Computed values

HfTa<sub>4</sub>Mn<sub>5</sub> intermetallic in P4/mmm was studied in r2SCAN (remark: metallic, and in good metals electrons carry most of the heat), where its bulk-to-shear modulus ratio equals 2.02, its longitudinal speed of sound equals 5.35 km/s, its shear wave velocity equals 2.92 km/s, its average sound speed v<sub>avg</sub> equals 3.26 km/s, its Debye temperature θ<sub>D</sub> equals 399 K and its lower limit of lattice thermal conductivity equals 1.1 W/mK.